Computed values

## Co2Rh3NiAl6 intermetallic (Immm, no. 71)
HSE06 hybrid DFT results
unit cell volume (Z = 2): 295.6 Å³

## cobalt nickel silicide (CoNiSi4) (R-3m, no. 166)
r2SCAN meta-GGA results
unit cell volume (hexagonal axes, Z = 3): 227.6 Å³
volume per atom: 12.65 Å³

## SrLaGa4 intermetallic (I-4m2, no. 119)
DFT (PBEsol) results
cell volume (12 atoms): 283.6 Å³

## Se2S (C2, no. 5)
r2SCAN+rVV10 results
unit-cell volume: 156.3 Å³
number of formula units Z: 2

## terbium copper phosphide (TbCuP2) (I-4m2, no. 119)
r2SCAN meta-GGA results
cell volume V: 140.5 Å³
number of atoms in the cell: 8

## GdIn2O4 (R3m)
r2SCAN meta-GGA results
volume of the unit cell (hexagonal axes): 636.3 Å³
number of formula units Z: 6
volume per atom: 15.15 Å³

## cerium hafnium oxide (CeHfO4) (P4/mmm, no. 123)
DFT (PBEsol) results
cell volume: 70.74 Å³
number of formula units Z: 1

## PtAg3 intermetallic (P2/m, no. 10)
MACE-MPA-0 (machine-learned potential) results
volume of the unit cell (4 atoms): 69.52 Å³
volume per atom: 17.38 Å³

## VMoB2 (Amm2)
r2SCAN meta-GGA results
volume of the conventional unit cell: 77.43 Å³
number of formula units Z: 2

## InHg7S6Cl5 (P-1, no. 2)
vdW-DF3-opt2 results
unit cell volume (Z = 2): 967.5 Å³
volume per atom: 25.46 Å³

## LaAl2C2 (P-3m1)
rMS-RPBEl results
unit-cell volume (5 atoms): 70.54 Å³
volume per atom: 14.11 Å³

## LaAu4In intermetallic (F-43m, no. 216)
DFT (PBEsol) results
cell volume V: 494.1 Å³
number of atoms in the cell: 24

## VZrSSe3 (P3m1)
rev-vdW-DF2 results
cell volume (6 atoms): 129.8 Å³
volume per atom: 21.64 Å³

## TiGe2O6 (C222, no. 21)
rigid-ion Morse (force field) results
unit cell volume (18 atoms): 319.9 Å³
volume per atom: 17.77 Å³

## mercury zinc telluride (HgZnTe2) (P3m1, no. 156)
DFT (PBEsol) results
volume of the conventional unit cell: 124.7 Å³
number of formula units Z: 1
volume per atom: 31.19 Å³

## Li2GeMoN4 (I-4, no. 82)
DFT (PBEsol) results
volume of the conventional unit cell: 188.4 Å³
number of formula units Z: 2

## barium cobalt sodium nitride (Ba2CoNaN) (P4/mmm, no. 123)
BEEF-vdW results
cell volume V (5 atoms): 129.9 Å³

## Ga3Al2N4As (R3m)
SevenNet-l3i5 (machine-learned potential) results
remark: doubtful: it relaxed to a cell whose proportions differ from the given one's by over 8%
unit-cell volume (hexagonal axes): 382.9 Å³
number of formula units Z: 3

## ZrPtPdAu intermetallic (Pmmm, no. 47)
DFT-LDA results
volume of the unit cell: 65.18 Å³
number of atoms in the cell: 4

## lead germanide (PbGe) (P3m1, no. 156)
DFT (PBE) results
volume of the conventional unit cell: 171.0 Å³
number of atoms in the cell: 6

## gold nickel indium antimonide (AuNi2InSb) (P3m1, no. 156)
r2SCAN+rVV10 results
volume of the conventional unit cell (5 atoms): 83.75 Å³
volume per atom: 16.75 Å³

## TlGaSeTe (Pm)
DFT (PBEsol) results
unit cell volume (16 atoms): 440.2 Å³

## chromium vanadium oxide (CrVO3) (R32, no. 155)
r2SCAN+U results
cell volume (hexagonal axes): 298.2 Å³
number of atoms in the cell: 30

## Mo2N (P63/mmc)
DFT (PBEsol) results
cell volume (Z = 2): 70.86 Å³
volume per atom: 11.81 Å³